Computed values

* TaPdZn2 in P4/mmm, (110) surface, 10.1 Å film: DFT-HSE06 density of states within about 0.2 eV of the Fermi level 0.440 states/eV per atom